triclinic Ag₅Br₇ in P-1; r2SCAN+rVV10; states at the Fermi level per eV per atom of its element (Ag 4d): 0.45; states at the Fermi level per eV per atom of its element (Br 4p): 0.63
orthorhombic Rh₅Ta₂Ti in Pbam; r2SCAN; states at the Fermi level per eV per atom of its element (Ti 3d): 1.31; states at the Fermi level per eV per atom of its element (Ta 5d): 0.63; states at the Fermi level per eV per atom of its element (Rh 4d): 0.49
orthorhombic IrCo₃Zr₄ in Pmmm; r2SCAN; states at the Fermi level per eV per atom of its element (Zr 4d): 0.74; states at the Fermi level per eV per atom of its element (Co 3d): 0.22; states at the Fermi level per eV per atom of its element (Ir 5d): 0.27
Ca4Mg3 in R-3; r2SCAN; states at the Fermi level per eV per atom of its element (Ca 3d): 0.92
orthorhombic Ga₄PtNiSc₂ in Amm2; r2SCAN; states at the Fermi level per eV per atom of its element (Sc 3d): 0.62; states at the Fermi level per eV per atom of its element (Ni 3d): 0.32; states at the Fermi level per eV per atom of its element (Pt 5d): 0.16; states at the Fermi level per eV per atom of its element (Ga 4s): 0.021; states at the Fermi level per eV per atom of its element (Ga 4p): 0.22
orthorhombic AuV₃ in Cmmm; r2SCAN; states at the Fermi level per eV per atom of its element (V 3d): 0.74; states at the Fermi level per eV per atom of its element (Au 5d): 0.11
Heusler AlNbNi₂; r2SCAN; states at the Fermi level per eV per atom of its element (Ni 3d): 0.56; states at the Fermi level per eV per atom of its element (Nb 4d): 0.74; states at the Fermi level per eV per atom of its element (Al 3p): 0.21
monoclinic Pd₈TeSe₂ in C2/m; r2SCAN; states at the Fermi level per eV per atom of its element (Pd 4d): 0.43; states at the Fermi level per eV per atom of its element (Te 5s): 0.093; states at the Fermi level per eV per atom of its element (Te 5p): 0.47; states at the Fermi level per eV per atom of its element (Se 4p): 0.58
hexagonal Ga₃Y in P6₃/mmc; r2SCAN; states at the Fermi level per eV per atom of its element (Y 4d): 0.37; states at the Fermi level per eV per atom of its element (Ga 4s): 0.029; states at the Fermi level per eV per atom of its element (Ga 4p): 0.17
orthorhombic Ga₆Co₅ in Immm; r2SCAN; states at the Fermi level per eV per atom of its element (Co 3d): 0.63; states at the Fermi level per eV per atom of its element (Ga 4s): 0.014; states at the Fermi level per eV per atom of its element (Ga 4p): 0.16
orthorhombic NiYCa in Cmcm; r2SCAN; states at the Fermi level per eV per atom of its element (Ca 3d): 0.47; states at the Fermi level per eV per atom of its element (Y 4d): 0.85; states at the Fermi level per eV per atom of its element (Ni 3d): 0.30
monoclinic Pd₈Si₂Bi in C2/m; r2SCAN; states at the Fermi level per eV per atom of its element (Pd 4d): 0.26; states at the Fermi level per eV per atom of its element (Si 3p): 0.37; states at the Fermi level per eV per atom of its element (Bi 6s): 0.078; states at the Fermi level per eV per atom of its element (Bi 6p): 0.47
LaAuBi in R-3m; r2SCAN+rVV10; states at the Fermi level per eV per atom of its element (La 5d): 0.37; states at the Fermi level per eV per atom of its element (La 4f): 0.063; states at the Fermi level per eV per atom of its element (Au 5d): 0.027; states at the Fermi level per eV per atom of its element (Bi 6s): 0.012; states at the Fermi level per eV per atom of its element (Bi 6p): 0.18
cubic InAgCaSr in F-43m; r2SCAN; states at the Fermi level per eV per atom of its element (Sr 4d): 0.63; states at the Fermi level per eV per atom of its element (Ca 3d): 0.41; states at the Fermi level per eV per atom of its element (Ag 4d): 0.071; states at the Fermi level per eV per atom of its element (In 5s): 0.013; states at the Fermi level per eV per atom of its element (In 5p): 1.37
Y6CO5 in C2/m; r2SCAN; states at the Fermi level per eV per atom of its element (Y 4d): 0.46; states at the Fermi level per eV per atom of its element (C 2p): 0.064; states at the Fermi level per eV per atom of its element (O 2p): 0.052
monoclinic Y₄La₃Te₈ in C2/m; r2SCAN+rVV10; states at the Fermi level per eV per atom of its element (La 5d): 0.76; states at the Fermi level per eV per atom of its element (La 4f): 0.19; states at the Fermi level per eV per atom of its element (Y 4d): 0.90; states at the Fermi level per eV per atom of its element (Te 5s): 0.004; states at the Fermi level per eV per atom of its element (Te 5p): 0.071
orthorhombic Ca₃Sb₂F in Pnma; r2SCAN+rVV10; states at the Fermi level per eV per atom of its element (Ca 3d): 0.074; states at the Fermi level per eV per atom of its element (Sb 5s): 0.005; states at the Fermi level per eV per atom of its element (Sb 5p): 0.32; states at the Fermi level per eV per atom of its element (F 2p): 0.002
orthorhombic Co₆Mo₂P₃ in Pmmn; r2SCAN; states at the Fermi level per eV per atom of its element (Mo 4d): 0.86; states at the Fermi level per eV per atom of its element (Co 3d): 0.89; states at the Fermi level per eV per atom of its element (P 3p): 0.088
orthorhombic Co₂ZrSc₃ in Pmc2₁; r2SCAN; states at the Fermi level per eV per atom of its element (Sc 3d): 0.78; states at the Fermi level per eV per atom of its element (Zr 4d): 0.91; states at the Fermi level per eV per atom of its element (Co 3d): 0.55
orthorhombic Al₃Ti₂Zr in Cmmm; r2SCAN; states at the Fermi level per eV per atom of its element (Zr 4d): 0.62; states at the Fermi level per eV per atom of its element (Ti 3d): 0.77; states at the Fermi level per eV per atom of its element (Al 3p): 0.16
tetragonal MnGeAsO in P4/nmm; r2SCAN+rVV10; states at the Fermi level per eV per atom of its element (Mn 3d): 0.76; states at the Fermi level per eV per atom of its element (Ge 4s): 0.12; states at the Fermi level per eV per atom of its element (Ge 4p): 0.044; states at the Fermi level per eV per atom of its element (As 4s): 0.010; states at the Fermi level per eV per atom of its element (As 4p): 0.37; states at the Fermi level per eV per atom of its element (O 2p): 0.11
GdNi3 in R-3m; r2SCAN; states at the Fermi level per eV per atom of its element (Gd 5d): 0.40; states at the Fermi level per eV per atom of its element (Gd 4f): 0.021; states at the Fermi level per eV per atom of its element (Ni 3d): 0.65
Sr2Pt3 in Immm; r2SCAN; states at the Fermi level per eV per atom of its element (Sr 4d): 0.17; states at the Fermi level per eV per atom of its element (Pt 5d): 0.28
tetragonal NbRu₂Si in P4/mmm; r2SCAN; states at the Fermi level per eV per atom of its element (Ru 4d): 0.53; states at the Fermi level per eV per atom of its element (Nb 4d): 1.23; states at the Fermi level per eV per atom of its element (Si 3p): 0.095